r2SCAN run on CaAgAsO4 (space group Cmcm) finished: V_zz at the As nucleus = 2.24 ×10²¹ V/m², electric field gradient asymmetry η at the arsenic nucleus = 0.53, magnitude of the As quadrupole coupling constant = 16.9 MHz, highest nuclear quadrupole resonance frequency of arsenic = 8.82 MHz
r2SCAN run on intermetallic Mg5Ni6Sn (space group Cmmm) finished: NN Mg–Ni separation = 2.61 Å, NN Ni–Sn separation = 2.61 Å
r2SCAN run on Sr2PdCu4Si3 (space group P-4m2) finished: Bader volume averaged over Sr sites = 17.2 Å^3, Bader volume averaged over Pd sites = 20.0 Å^3, Bader volume averaged over Cu sites = 15.5 Å^3, Bader volume averaged over Si sites = 19.5 Å^3
r2SCAN run on intermetallic Hf3Zr3GaBi2 (space group P-62m) finished: real permittivity ε′ at 633 nm = 1.0, ε_2 at 633 nm = 25
r²SCAN+rVV10 run on NaCdSe (sodium cadmium selenide) (space group P-1) finished: mean atomic volume = 24.4 Å3/atom
r2SCAN run on FeCr2Se4 (space group C2/m), (110) surface, ending in half a plane of Fe over Se finished: local moment on the iron atoms nearest the surface = 3.30 Bohr magnetons, local moment on the chromium atoms nearest the surface = 2.95 Bohr magnetons
r2SCAN run on MoSiC2 (space group P3m1) finished: DOS within ~0.2 eV of E_F = 0.414 states/eV per atom
r²SCAN+rVV10 run on TmH2Cl (space group R-3m) finished: NN Tm–H separation = 2.09 Å, NN Tm–Cl separation = 2.72 Å
BEEF-vdW run on CuSn2Sb3 (copper tin antimonide) (space group Cc), substitutional Pb on the Sn site (Pb(Sn)) (site 2 of 2), 1 out of 12 (remark: doubtful: it includes the strain energy of another functional's geometry) finished: ΔE_sub = 0.35 eV
r²SCAN+U+rVV10 run on CoGa2Br6Cl2 (space group C2/m) finished: max. atomic-sphere spin moment m_s = 2.67 Bohr magnetons
PBEsol run on intermetallic FeCoPdNi (space group P2/m), under biaxial strain of +1% in the (001) plane finished: mean atomic volume = 12.1 Å3/atom
r2SCAN run on Al5P2As2Sb (space group R3m), (11-20) surface, 4.0 Å film finished: surface ionization potential (IP) = 5.89 eV
r²SCAN shifted to the HSE06 gap run on RaSr4Ti5O15 (radium strontium titanium oxide) (space group P4/mmm) finished: long-wavelength refractive index = 2.25, optical dielectric constant = 5.08, n(589 nm) = 2.35, optical anisotropy Δn in the long-wavelength limit = 0.003, birefringence at 589 nm = 0.004, Abbe number = 17
r2SCAN run on Lu2OS2 (space group P2_1/c), at 10 GPa finished: mean atomic volume = 16.8 Å3/atom
PET-OMAD-S (machine-learned potential) run on intermetallic BaCuSn (space group P4/nmm) finished: heat of formation = -0.39 eV per atom
r2SCAN run on KSmF4 (potassium samarium fluoride) (space group Pnma), temperature: 600 K finished: median group velocity of heat-carrying phonons along the direction of lowest thermal conductivity = 1.8 km s⁻¹, median relaxation time of heat-carrying phonons along the lowest-κ direction = 5.5 ps